According to GGA-PBEsol, Y3CoAlS7 (space group P63, #173) has a volume of the conventional unit cell of 461.6 Å³ and a number of formula units Z of 2.